[PET-MAD-S 1.6 (machine-learned potential)] tantalum diarsenide (TaAs2) (#181): energy of formation = -0.08 eV/atom
[SevenNet-l3i5 (machine-learned potential)] CuAgAlFeS4 (#82), superlattice, 1/1 stacking (remark: not the ground state): energy of formation = -0.51 eV/atom